First-principles data

| crystal | symmetry | functional | refractive index at long wavelengths | electronic permittivity | refractive index at 589 nm | birefringence at long wavelengths | birefringence at 589 nm | onset of direct absorption at 1 per μm [eV] |
|---|---|---|---|---|---|---|---|---|
| OsFr3O4 | No. 139 | r2SCAN shifted to the HSE06 gap | 1.99 | 3.94 | 1.92 | 0.247 | 0.279 | 1.76 |
| C14H10N4O6S | No. 2 | r2SCAN+rVV10 shifted to the HSE06 gap | 2.06 | 4.26 | 2.37 | 0.660 | 0.957 | 2.45 |